## pyrargyrite silver thioantimonite
r2SCAN+rVV10 results
remark: has imaginary modes
most imaginary phonon frequency: -15 1/cm
frequency of the highest phonon mode: 333 1/cm

## cubic CsLiMoO4 (lithium cesium molybdate) (F-43m)
DFT (r2SCAN) results
remark: has imaginary modes
most imaginary phonon frequency: -72 1/cm
frequency of the highest phonon mode: 968 1/cm

## Rh2TeO6 (P42/mnm)
DFT (r2SCAN) results
remark: has imaginary modes
most imaginary phonon frequency: -124 1/cm

## triclinic In3TaO7 (P-1)
DFT (r2SCAN) results
remark: has imaginary modes
most imaginary phonon frequency: -101 1/cm
frequency of the highest phonon mode: 919 1/cm

## monoclinic Na2W4O13 (sodium tetratungstate) (C2/m)
DFT (r2SCAN) results
remark: has imaginary modes
most imaginary phonon frequency: -138 1/cm
frequency of the highest phonon mode: 1025 1/cm
highest LO phonon frequency at Γ: 984 1/cm

## double perovskite Ca2TiSiO6
DFT (r2SCAN) results
remark: has imaginary modes
most imaginary phonon frequency: -154 1/cm
frequency of the highest phonon mode: 911 1/cm

## orthorhombic BaSrMnTe3 (Cmcm)
r2SCAN+rVV10 results
remark: has imaginary modes
most imaginary phonon frequency: -21 1/cm
frequency of the highest phonon mode: 204 1/cm
highest LO phonon frequency at Γ: 204 1/cm

## monoclinic NaBe2(BO3)F2 (sodium beryllium fluoroborate) (C2)
DFT (r2SCAN) results
remark: has imaginary modes
most imaginary phonon frequency: -41 1/cm
frequency of the highest phonon mode: 1435 1/cm
highest LO phonon frequency at Γ: 1426 1/cm

## orthorhombic NaCoPO4 (sodium cobalt phosphate) (Pnma)
r2SCAN+U results
remark: has imaginary modes
most imaginary phonon frequency: -30 1/cm
frequency of the highest phonon mode: 1140 1/cm
highest LO phonon frequency at Γ: 1140 1/cm

## tetragonal AlV2O4 (I4_1/amd)
r2SCAN+U results
remark: has imaginary modes
most imaginary phonon frequency: -275 1/cm

## Rh3P2 (P-4m2)
DFT (r2SCAN) results
remark: has imaginary modes
most imaginary phonon frequency: -51 1/cm
frequency of the highest phonon mode: 413 1/cm

## orthorhombic Ag2HgGeSe2S2 (Fmm2)
r2SCAN+rVV10 results
remark: has imaginary modes
most imaginary phonon frequency: -7 1/cm

## trigonal La2TeO6 (lanthanum orthotellurate) (P321)
DFT (r2SCAN) results
remark: has imaginary modes
most imaginary phonon frequency: -38 1/cm
frequency of the highest phonon mode: 729 1/cm
highest LO phonon frequency at Γ: 726 1/cm

## BiAsTe3 (P21/m)
r2SCAN+rVV10 results
remark: has imaginary modes
most imaginary phonon frequency: -43 1/cm
frequency of the highest phonon mode: 197 1/cm
highest LO phonon frequency at Γ: 196 1/cm

## hexagonal Ba3Sr4(BO3)3F5 (P6_3mc)
DFT (r2SCAN) results
remark: has imaginary modes
most imaginary phonon frequency: -93 1/cm
frequency of the highest phonon mode: 1321 1/cm
highest LO phonon frequency at Γ: 1321 1/cm